Simulation summary

| Crystal | Symmetry | Method | Result |
|---|---|---|---|
| Li₅HCl₄ | #139 | HSE06 | unit-cell volume (20 atoms) 311.4 Å³ |
| BaSb₃ | #12 | r2SCAN+rVV10 | unit-cell volume (Z = 4) 556.8 Å³ |
| PdZnIn | Pnma | r2SCAN+rVV10 | unit-cell volume (Z = 4) 200.8 Å³ |
| MnCo₂ | #227 | r2SCAN | unit-cell volume 293.5 Å³; number of atoms in the cell 24 |
| Hf₃SnO₈ | #121 | r2SCAN+D3(BJ)-ATM | unit-cell volume 267.7 Å³; number of formula units Z 2 |
| PdPt₃Ge₄ | #6 | PBEsol | unit-cell volume (Z = 1) 128.8 Å³ |
| Hf2SnSe6 | C2/m | optB88-vdW | unit-cell volume 479.1 Å³; number of atoms in the cell 18 |
| WZr₃C₄ | #38 | HSE06 | unit-cell volume 244.2 Å³; number of atoms in the cell 16; volume per atom 15.26 Å³ |
| Sr₄Ir₄Ga₂SiGe | #107 | vdW-DF-cx | unit-cell volume 537.5 Å³; number of formula units Z 2 |
| Li₂NiGe | #166 | r2SCAN | unit-cell volume (hexagonal axes) 299.0 Å³; number of formula units Z 6 |
| VSiSb | #129 | LDA | unit-cell volume 95.53 Å³; number of atoms in the cell 6 |
| Tl2Se3O7 | P-1 | r2SCAN | unit-cell volume (Z = 2) 452.9 Å³ |
| ZrRuSi | #189 | MACE-MPA-0 (machine-learned potential) | unit-cell volume (9 atoms) 145.4 Å³ |
| Bi₂GaAlO₆ | #187 | PBEsol | unit-cell volume 131.2 Å³; number of formula units Z 1 |
| GaRuO₃ | #12 | r2SCAN | unit-cell volume 220.0 Å³; number of atoms in the cell 20 |
| NiAgSn₆ | #148 | HSE06 | unit-cell volume (hexagonal axes, Z = 3) 579.9 Å³; volume per atom 24.16 Å³ |
| TaPt | #51 | HSE12s | unit-cell volume 64.16 Å³; number of atoms in the cell 4 |
| MgBe₄C₂HF | #186 | r2SCAN | unit-cell volume 146.3 Å³; number of atoms in the cell 18; volume per atom 8.130 Å³ |
| Fe₃Al₂B₂ | #10 | r2SCAN | unit-cell volume 138.2 Å³; number of atoms in the cell 14 |
| Cs₂AuPBr₆ | #123 | PBEsol | unit-cell volume (Z = 1) 304.2 Å³ |
| Cd₅Se₂Te₃ | #119 | PBEsol | unit-cell volume 633.1 Å³; number of formula units Z 2; volume per atom 31.65 Å³ |
| YIn₂AlN₄ | #139 | MACE-MPA-0 (machine-learned potential) | unit-cell volume 199.9 Å³; number of atoms in the cell 16; volume per atom 12.49 Å³ |
| SnGeSi₂O₈ | #1 | rigid-ion Morse (force field) | unit-cell volume 199.4 Å³; number of formula units Z 1; volume per atom 16.61 Å³ |
| FeAu₂InO₆ | #15 | r2SCAN+U | unit-cell volume (40 atoms) 484.8 Å³; volume per atom 12.12 Å³ |
| Sr₃Ag₂Zn₄Ga₆ | #139 | PBEsol | unit-cell volume (Z = 2) 603.9 Å³ |
| Zr₃Nb₃Ir₂ | #25 | r2SCAN | unit-cell volume (8 atoms) 146.3 Å³ |
| In2CoNiBi2 | R3m | PBE | unit-cell volume (hexagonal axes, 18 atoms) 402.7 Å³ |
| BeCdHgSe₃ | #8 | MACE-MPA-0 (machine-learned potential) | unit-cell volume (Z = 2) 303.4 Å³ |
| YScO3 | Ibca | r2SCAN | unit-cell volume (80 atoms) 1071 Å³; volume per atom 13.39 Å³ |
| Zn₂Ge₃O₈ | #212 | r2SCAN | unit-cell volume (52 atoms) 554.8 Å³ |
| HfZr3 | P63/mmc | r2SCAN | unit-cell volume (8 atoms) 185.4 Å³; volume per atom 23.17 Å³ |
| CsNa₂Cl₃ | #164 | HSE06 | unit-cell volume (Z = 1) 170.3 Å³ |